- melt-quenched amorphous Si₃₃.₃₃O₆₆.₆₇, C-on-O substitution: HSE06 hybrid DFT (remark: this method failed its lab check; a learned potential made the glass; HSE06 spreads holes too much in silica) standard deviation over sites of the transition level above valence band (+2/+1) 0.41 eV, standard deviation over sites of the transition level above valence band (+1/0) 0.61 eV, standard deviation over sites of the transition level above valence band (0/-1) 0.25 eV, standard deviation over sites of the transition level above valence band (-1/-2) 0.92 eV
- melt-quenched amorphous La₄₀O₆₀, W-on-La substitution: HSE06 hybrid DFT (remark: this method failed its lab check; a learned potential made the glass) standard deviation over sites of the transition level above valence band (+3/+2) 0.19 eV, standard deviation over sites of the transition level above valence band (+2/+1) 0.22 eV, standard deviation over sites of the transition level above valence band (+1/0) 0.09 eV, standard deviation over sites of the transition level above valence band (0/-1) 0.17 eV, standard deviation over sites of the transition level above valence band (+3/+1) 0.14 eV
- amorphous Al3O3N, interstitial Li: HSE06 hybrid DFT (remark: this method failed its lab check in oxides; a learned potential made the glass; often metastable; the carrier often lies away from the defect) standard deviation over sites of the transition level above valence band (+1/0) 0.49 eV
- melt-quenched amorphous Si₄₀N₄₀O₂₀, vanadium-on-Si substitution: HSE06 hybrid DFT (remark: this method failed its lab check in oxides; a learned potential made the glass) standard deviation over sites of the transition level above valence band (+1/0) 0.49 eV, standard deviation over sites of the transition level above valence band (0/-1) 0.58 eV, standard deviation over sites of the transition level above valence band (-1/-2) 0.69 eV
- melt-quenched amorphous Al₄₀O₆₀, Tl-on-Al substitution: HSE06 hybrid DFT (remark: this method failed its lab check; a learned potential made the glass; the carrier often lies away from the defect) standard deviation over sites of the transition level above valence band (+1/0) 0.31 eV
- amorphous Y2O3, C on Y's site: HSE06 hybrid DFT (remark: this method failed its lab check; a learned potential made the glass) standard deviation over sites of the transition level above valence band (+1/0) 0.45 eV, standard deviation over sites of the transition level above valence band (0/-1) 0.37 eV, standard deviation over sites of the transition level above valence band (+1/-1) 0.14 eV
- melt-quenched amorphous Zn₂₀Sn₂₀O₆₀, La-on-Sn substitution: HSE06 hybrid DFT (remark: this method failed its lab check; a learned potential made the glass) standard deviation over sites of the transition level above valence band (0/-1) 0.34 eV
- melt-quenched amorphous Te₃₃.₃₃O₆₆.₆₇, Cl-on-O substitution: HSE06 hybrid DFT (remark: this method failed its lab check; a learned potential made the glass; the carrier often lies away from the defect) standard deviation over sites of the transition level above valence band (0/-1) 0.30 eV, standard deviation over sites of the transition level above valence band (+1/-1) 0.17 eV
- melt-quenched amorphous Si₄₂.₈₆N₅₇.₁₄ (at.%), Tl-on-Si substitution: HSE06 hybrid DFT (remark: this method failed its lab check in oxides; a learned potential made the glass; the carrier often lies away from the defect) standard deviation over sites of the transition level above valence band (0/-1) 0.13 eV
- amorphous Ta2O5, N on O's site: HSE06 hybrid DFT (remark: this method failed its lab check; a learned potential made the glass) standard deviation over sites of the transition level above valence band (+1/0) 0.29 eV, standard deviation over sites of the transition level above valence band (0/-1) 0.23 eV, standard deviation over sites of the transition level above valence band (+1/-1) 0.18 eV
- amorphous GeO2, Al on Ge's site: HSE06 hybrid DFT (remark: this method failed its lab check; a learned potential made the glass) standard deviation over sites of the transition level above valence band (0/-1) 0.17 eV
- amorphous MgAl2O4, Os on Mg's site: HSE06 hybrid DFT (remark: this method failed its lab check; a learned potential made the glass) standard deviation over sites of the transition level above valence band (+3/+2) 0.32 eV, standard deviation over sites of the transition level above valence band (+2/+1) 0.42 eV, standard deviation over sites of the transition level above valence band (+1/0) 0.34 eV, standard deviation over sites of the transition level above valence band (0/-1) 0.46 eV
- amorphous SnO2, Ti on Sn's site: HSE06 hybrid DFT (remark: this method failed its lab check; a learned potential made the glass) standard deviation over sites of the transition level above valence band (+1/0) 0.18 eV
- melt-quenched amorphous Hf₁₈.₁₈Si₁₈.₁₈N₁₈.₁₈O₄₅.₄₅, interstitial Li atom: HSE06 hybrid DFT (remark: this method failed its lab check in oxides; a learned potential made the glass; the carrier often lies away from the defect) standard deviation over sites of the transition level above valence band (+1/0) 0.24 eV
- amorphous Si4O5N2, Cu on Si's site: HSE06 hybrid DFT (remark: this method failed its lab check in oxides; a learned potential made the glass; HSE06 spreads holes too much in silica) standard deviation over sites of the transition level above valence band (-1/-2) 0.56 eV
- melt-quenched amorphous W₂₅O₇₅, Ti-on-W substitution: HSE06 hybrid DFT (remark: this method failed its lab check; a learned potential made the glass) standard deviation over sites of the transition level above valence band (0/-1) 0.34 eV, standard deviation over sites of the transition level above valence band (-1/-2) 0.46 eV, standard deviation over sites of the transition level above valence band (0/-2) 0.34 eV